First-principles data

Within r2SCAN+rVV10 with HSE06 band edges, the CaF2(110)/cubic ZnS(110) heterojunction is found to have a valence band lineup (CaF2 measured from ZnS) of -4.32 eV and a conduction band lineup (CaF2 measured from ZnS) of 1.77 eV.

Within r2SCAN+rVV10 with HSE06 band edges, Cmc21 HfGeTe4(010) on Fd-3m MgAl2O4(110) is found to have a valence band lineup (HfGeTe4 measured from MgAl2O4) of 3.37 eV and a conduction band lineup (HfGeTe4 measured from MgAl2O4) of -3.24 eV.